| crystal | functional | maximum rij^S [pm/V] | largest n³r at constant strain [pm/V] | clamped (n³r/ε)_max with ε along the field [pm/V] |
|---|---|---|---|---|
| chalcopyrite GaCuTe2 | at 0 K, r²SCAN+rVV10 | 7.26 | 282.8 | 21.36 |